DFT results

Mn3GaSiTe6 (space group P31c) was studied in r2SCAN (remark: the magnetic order is undecided), where its magnetic moment per formula unit equals 0.00 μB. Within r2SCANh, orthorhombic AlGaN₂ (space group Pna2₁) is found to have a magnetic moment per formula unit of 0.00 μB. cubic europium sulfide (space group Fm-3m) was studied in LDA, where its net moment per formula unit equals 6.89 μB. Within r2SCAN, rhombohedral TiCoCl₆ (space group R-3) (remark: another spin order may be lower) is found to have a magnetic moment of 3.00 μB per formula unit. Tm2Co3Si (space group P63/mmc) was studied in r2SCAN (remark: 4f moments left out), where its total magnetic moment per formula unit equals 0.00 μB. Within PBE+U, orthorhombic Co₂Na₃O₄ (space group Cmcm) (remark: another spin order may be lower) is found to have a net moment per formula unit of 3.00 μB. Within HSE06, CaIn2O4 (space group Fd-3m) is found to have a total magnetization of 0.00 μB per formula unit. orthorhombic GdSI (space group Pmmn) was studied in r2SCAN+D3(BJ) (remark: other calculations of this phase find no net moment), where its magnetic moment equals 7.00 μB per formula unit. La2PbSe (space group I41/amd) was studied in r2SCAN+rVV10, where its total magnetic moment per formula unit equals 0.00 μB. Within r2SCAN+SOC, cubic Ti₂Ta (space group Fd-3m) (remark: another spin order may be lower) is found to have a magnetic moment of 1.95 μB/formula unit. Sn5Se4 (space group P21/c) was studied in r2SCAN+rVV10, where its total spin moment equals 0.00 μB/formula unit. CsVWCl7 (space group P42/mmc) was studied in r2SCAN+rVV10, where its total magnetic moment per formula unit equals 0.63 μB. monoclinic W₂V₂BiTbO₁₂ (space group Pc) was studied in r2SCAN+U (remark: 4f moments left out), where its magnetic moment equals 4.00 μB per formula unit. Within r2SCAN, orthorhombic V₂CuO₅ (space group Pmmn) is found to have a magnetic moment of 0.00 μB per formula unit. Sr4GeTe2 (space group I-42d) was studied in r2SCANh, where its total spin moment equals 0.00 μB/formula unit. La3Co2C3 (space group Cm) was studied in r2SCAN, where its net moment per formula unit equals 0.00 μB. hexagonal SnGeSi₂ (space group P6₃mc) was studied in r2SCAN, where its total magnetic moment per formula unit equals 0.00 μB. Within r2SCAN, rhombohedral barium hexafluorosilicate (space group R-3m) is found to have a magnetic moment of 0.00 μB per formula unit. Within r2SCAN+U, monoclinic Fe₂₂Mg₇O₄₀ (space group Cm) is found to have a magnetic moment of 80.00 μB/formula unit. K4Hf2(O2)F10 (space group Pnnm) was studied in r2SCAN+rVV10, where its magnetic moment equals 0.00 μB per formula unit. Within PBEsol, Mn6Zn7 (space group R-3m) (remark: not the ground state; doubtful: two programs disagree under PBEsol) is found to have a total spin moment per formula unit of 10.73 μB. rhombohedral BaMgTe₂O₆ (space group R-3) was studied in r2SCAN, where its magnetic moment equals 0.00 μB per formula unit. hexagonal SiC₃ (space group P6₃mc) was studied in r2SCAN, where its net moment per formula unit equals 0.00 μB. triclinic Al₂Ra₃O₆ (space group P-1) was studied in r2SCAN, where its net magnetic moment equals 0.00 μB/formula unit. orthorhombic Re₃RuNi₂O₁₁F (space group Amm2) was studied in PBE0, where its total spin moment equals 2.00 μB/formula unit. Within r2SCAN, tetragonal FeRh₄ (space group I4/m) (remark: not the ground state) is found to have a total magnetic moment per formula unit of 4.19 μB. Within r2SCAN+U, Y2NiCoO6 (space group P21/c) is found to have a net magnetic moment of 3.0 μB per formula unit. Within r2SCAN, orthorhombic Ca₂Tl₂O₅ (space group Cmc2₁) is found to have a magnetic moment of 0.00 μB/formula unit. Pb4Sn2SbAsO13 (space group C2) was studied in r2SCAN, where its magnetic moment equals 0.00 μB per formula unit. rhombohedral NiCeO₃ (space group R-3c) was studied in MS0 (remark: another spin order may be lower), where its magnetic moment equals 0.57 μB per formula unit. hexagonal Ba₄OBr₃Cl₃ (space group P6₃mc) was studied in r2SCAN+rVV10, where its magnetic moment equals 0.00 μB per formula unit. Within r2SCAN+U, tetragonal FeCdF₄ (space group I4₁/a) is found to have a magnetic moment per formula unit of 0.00 μB.